First-principles data

crystal & space group & functional & spectral position of the reflectivity minimum [nm] & reflectance at the local minimum of the reflection spectrum [%] \\
\hline
CrTeS & P3m1 & r2SCAN+rVV10 & 410 & 35 \\
Ca$_{3}$Cu$_{4}$Zn$_{4}$ & I-43m & DFT (r2SCAN) & 510 & 52 \\
TaMnPt$_{2}$ & P4/mmm & DFT (r2SCAN) & 410 & 53 \\
Sc$_{6}$Au$_{5}$Zn & Cmmm & DFT (r2SCAN) & 480 & 31 \\